Computed values

Compound & Space group & Functional & Result \\
\hline
cubic boron antimonide & F-43m & DFT (PBEsol) & unit cell volume 143.4 Å³; number of formula units Z 4 \\
trigonal Hf(TeO$_{3}$)$_{2}$ & P3 & DFT-LDA & unit cell volume 126.1 Å³; number of atoms in the cell 9 \\
zinc-blende beryllium sulphide & - & r2SCAN meta-GGA & unit cell volume 115.7 Å³; number of atoms in the cell 8 \\
BaAg2O2 & I41/amd & r2SCAN meta-GGA & unit cell volume 370.9 Å³; number of formula units Z 4 \\
tetragonal CaLaO$_{2}$ & I4$_{1}$/amd & r2SCAN meta-GGA & unit cell volume (16 atoms) 249.4 Å³; volume per atom 15.59 Å³ \\
SBr2 & P21 & rev-vdW-DF2 & unit cell volume 176.0 Å³; number of atoms in the cell 6 \\
rhombohedral Hf$_{3}$Pt$_{4}$ & R-3 & r2SCAN meta-GGA & unit cell volume (hexagonal axes, Z = 6) 745.9 Å³ \\
hexagonal IrB$_{3}$ & P-6m2 & MS-B86bl & unit cell volume 33.91 Å³; number of formula units Z 1 \\
hexagonal MgCu$_{2}$Al & P6$_{3}$/mmc & r2SCAN meta-GGA & unit cell volume (8 atoms) 117.7 Å³ \\
monoclinic LiMn$_{3}$Co$_{2}$O$_{8}$ & Cm & PBE+U & unit cell volume (Z = 2) 297.9 Å³ \\
orthorhombic platinum monogermanide & - & DFT (PBEsol) & unit cell volume (Z = 4) 129.4 Å³ \\
Ni2In3 & P-3m1 & r2SCAN+rVV10 & unit cell volume (Z = 1) 86.83 Å³ \\